Computed values

Compound	Space group	Method	Reflectance at 450 nm [%]	Reflectance at 550 nm [%]	Reflectance at 633 nm [%]	Reflectance at 650 nm [%]
Cu1 Y1 Zn1	C2/m	r2SCAN meta-GGA	44	56	64	65
Al5 Si1 Sr5	P-6m2	r2SCAN meta-GGA	51	53	54	54
Zr2NbRu	P4/mmm	r2SCAN meta-GGA	52	54	56	58
Ga9 Pd2 Yb3	Immm	r2SCAN meta-GGA	56	60	59	58
Cu1 Ge1 Zr4	P4/mcc	r2SCAN meta-GGA	46	56	56	56
Bi1 Si2 Ti5	I4/mcm	r2SCAN meta-GGA	43	48	48	48
Ru1 Zn2 Zr3	P-3m1	r2SCAN meta-GGA	46	55	58	59
H4 Mn1 Rh3	Pm-3m	r2SCAN meta-GGA	58	58	57	56